Computed values

When beta-K2CO3 [C2/c] is calculated with PET-OMat-S (machine-learned potential), the unit cell volume is 397.5 Å³, the number of atoms in the cell is 24 and the volume per atom is 16.56 Å³. When InGeTe3 [P-31m] is calculated with r2SCAN+rVV10, the cell volume V is 320.7 Å³ and the number of formula units Z is 2. We ran M06-SX on Ga4NPSbAs [I-4] and found that its volume of the conventional unit cell (Z = 2) is 313.0 Å³. We ran DFT-r2SCAN on BaAg2CuTe3 [P4/nmm] and found that its cell volume V is 386.4 Å³ and its number of formula units Z is 2.